1. Ti6MoWFe4 [I4/mmm]: DFT (r2SCAN) cell volume V (24 atoms) 331.1 Å³, volume per atom 13.80 Å³
2. Tb2SeF4 [R-3m]: DFT (r2SCAN) volume of the unit cell (hexagonal axes, 21 atoms) 302.8 Å³, volume per atom 14.42 Å³